Formula & Space group & Case & Method & Remark & Total magnetic moment per atom [μ_B/atom] \\
\hline
CoNi$_{3}$Cu$_{2}$ & P3m1 & +2.4% uniaxial deformation along [11-20], cell otherwise fixed & PBEsol & - & 0.53 \\
Mg$_{2}$CoRh$_{5}$B$_{2}$ & P4/mbm & - & r²SCAN & - & 0.32 \\
D-type Er$_{2}$Si$_{2}$O$_{7}$ & - & - & r²SCAN & 4f moments left out & 0.00 \\
HfRu$_{2}$Te$_{6}$ & P2$_{1}$/c & - & r2SCAN+rVV10 & - & 0.00 \\